First-principles data

When Au2In3Ga (P-4m2) is calculated with r2SCAN meta-GGA, the convex hull distance ΔE_hull is 23 meV/atom, the cohesive energy (E_coh) is 3.08 eV atom⁻¹, the Fermi-level density of states is 0.30 per eV per atom, the band-structure Sommerfeld coefficient γ_band is 4.26 mJ/(mol K²), the calculated density is 9.90 g/cm3 and the formation enthalpy with spin-orbit coupling is -0.287 eV atom⁻¹.
We ran r2SCAN meta-GGA on half-Heusler NbRuSb (F-43m) and found that its entropy of lattice vibrations at 50 K is 6.0 J/(mol K), its entropy of lattice vibrations at 100 K is 26.4 J/(mol K), its entropy of lattice vibrations at 200 K is 64.8 J/(mol K), its entropy of lattice vibrations at 298 K is 91.8 J/(mol K), its entropy of lattice vibrations at 600 K is 142.2 J/(mol K) and its entropy of lattice vibrations at 1000 K is 180.0 J/(mol K).
When Ti4Mn2Ga3C3 (C2/c) is calculated with r2SCAN meta-GGA, the convex hull distance ΔE_hull is 100 meV/atom, the cohesive energy (E_coh) is 5.32 eV atom⁻¹, the Fermi-level density of states is 0.40 per eV per atom, the band-structure Sommerfeld coefficient γ_band is 11.3 mJ/(mol K²) and the calculated density is 5.88 g/cm3.
When NbPt (P4/nmm) is calculated with PBEsol+DMFT, the γ_el is 3.442 mJ/(mol K²).
When CaCo2C2 (I4/mmm) is calculated with r2SCAN meta-GGA, the convex hull distance ΔE_hull is 105 meV/atom, the cohesive energy (E_coh) is 5.39 eV atom⁻¹, the Fermi-level density of states is 0.22 per eV per atom, the band-structure Sommerfeld coefficient γ_band is 2.60 mJ/(mol K²) and the calculated density is 5.33 g/cm3.
We ran r2SCAN+rVV10 on non-crystalline Ge49Te11Se40 (at.%) (remark: a learned potential made the glass) and found that its vibrational entropy (300 K) is 4.98 k_B per atom and its zero-point energy is 25.1 meV/atom.
When the (100) surface of layered perovskite Sr2RuO4 (I4/mmm) (3.8 Å thick film) is calculated with PBEsol+DMFT, the γ_el is 96.67 mJ/(mol K²).
We ran r2SCAN meta-GGA on SrFeRuAs2 (I-4m2) and found that its convex hull distance ΔE_hull is 59 meV/atom, its cohesive energy (E_coh) is 4.35 eV atom⁻¹, its Fermi-level density of states is 0.20 per eV per atom, its band-structure Sommerfeld coefficient γ_band is 2.35 mJ/(mol K²) and its calculated density is 6.63 g/cm3.